Simulation summary

Compound & Space group & Functional & Result \\
\hline
monoclinic IrLaCa$_{2}$O$_{6}$ & P2$_{1}$/c, monoclinic & r²SCAN & Drude plasma frequency 0.21 eV; √⟨v_F²⟩ 0.86 ×10⁵ m/s; minimum plasma frequency 0.14 eV; largest principal value of ω$_{p}$ 0.25 eV; best-axis ρλ 827 ×10⁻¹⁶ Ω m²; spin polarisation of the current -100 % \\
hexagonal Zn$_{3}$Ni$_{2}$Hf$_{3}$ & P$\bar{6}$2m, hexagonal & r²SCAN & Drude plasma frequency 4.25 eV; √⟨v_F²⟩ 3.71 ×10⁵ m/s; product of electrical resistivity ρ and carrier mean free path λ 10.9 ×10⁻¹⁶ Ω m²; minimum plasma frequency 3.44 eV; largest principal value of ω$_{p}$ 5.52 eV; best-axis ρλ 6.37 ×10⁻¹⁶ Ω m² \\